Simulation summary

Sr3AsP (P21/c); r2SCAN+rVV10; ω_max: 280 1/cm; highest zone-centre LO frequency: 280 1/cm; mean phonon frequency: 130 1/cm; θD (from mean phonon frequency): 250 K; width of the largest phonon bandgap: 0 1/cm; ZPE: 24.2 meV atom⁻¹
HoCo4Ni (P-6m2); DFT (r2SCAN); mass density: 9.40 g/cm3; energy relative to the most stable decomposition products: 49 meV atom⁻¹; density of states at the Fermi level: 0.62 per eV per atom
monoclinic C14H8O2 (P21/c), at 1 gigapascals; HSE06+D3; lattice parameter a: 7.667 Å; length of lattice vector b: 3.791 Å; unit-cell parameter c: 15.46 Å; mass density: 1.575 g/cm3; mean nearest-neighbour (NN) spacing: 1.156 Å; minimum first-shell coordination distance d_min of O: 1.224 Å
orthorhombic F (Cmce); r2SCAN+rVV10; electron band mass: 2.90 m_e
tetragonal NbV2Fe3 (P4/mmm); DFT (r2SCAN); Curie temperature: 1200 K; TMF: 1650 K; Curie–Weiss temperature: -2510 K; magnon band width: 738 meV
tetragonal Ca2FeIr4Si3 (P-4m2); DFT (r2SCAN); 3d-projected local density of states at the Fermi level per eV per calcium atom: 0.21; 3d-projected local density of states at the Fermi level per eV per iron atom: 0.53; 5d-projected local density of states at the Fermi level per eV per iridium atom: 0.25; 3p-projected local density of states at the Fermi level per eV per silicon atom: 0.23
tetragonal BaSrRuO4 (I4mm); DFT (r2SCAN); Re εr at 633 nm wavelength: 5.6; imaginary part of the dielectric function at 633 nm: 0.53
Hf3Ru5B2 (P4/mbm); DFT (r2SCAN); main component Vzz of the EFG tensor at B: 0.10 ×10²¹ V/m²; B-site field-gradient asymmetry parameter: 0.02; magnitude of CQ(B): 0.100 MHz; maximum boron nuclear quadrupole resonance (NQR) frequency: 0.050 MHz
tetragonal Cs2SnBr4I2 (I4/mmm); DFT (PBEsol) (remark: doubtful); directionally averaged hole effective mass (harmonic mean): 0.887 m_e
monoclinic Ca2InVO6 (P21/c), at 300 kelvin; DFT (r2SCAN); cubic anharmonic force as a percentage of the harmonic force at classical thermal displacements: 16; Γ_4ph as a percentage of Γ_total for heat-carrying phonons: 10; off-diagonal contribution to lattice thermal conductivity in percent: 25
rhombohedral Mg2Am3Sb3O14 (R-3m); DFT (r2SCAN); energy above the convex hull: 0.0 meV atom⁻¹; cohesive energy Ec: 5.13 eV/atom; mass density: 8.18 g/cm3; formation enthalpy with spin-orbit coupling: -2.516 eV/atom
MgZn2Ti3O8 (C2/m); r2SCAN+U; magnitude of CQ(Zn): 3.55 MHz; maximum zinc nuclear quadrupole resonance (NQR) frequency: 0.980 MHz
pyrite-type ZnO2; QSGW; calculated Eg (direct): 6.494 eV
triclinic C20H32Ag2N6O6P2 (P-1); r2SCAN+rVV10; electron effective mass parallel to the layers: 5.4 m_e; m*_DOS (electrons): 7.1 m_e; CB effective density of states at 300 K: 4.8e+20 cm^-3; energy of the next conduction band above the lowest one: 0.89 eV; effective mass of a hole (m*h): 2.4 m_e; hole eff. mass (in-plane): 1.7 m_e
monoclinic XeNO3F (P21/c); r2SCAN+rVV10; F 2p PDOS per atom integrated over occupied states: 5.5; fluorine 2p band centre (filled states only, valence band top at zero): -2.70 eV
monoclinic AgIn(SeO4)2 (C2/m); hybrid DFT (HSE06); high-frequency dielectric constant: 3.05; real part of the refractive index: 1.75; Δn: 0.051; optical reflectivity at photon energies below Eg: 0.074; αel: 17.0 Å³ per formula unit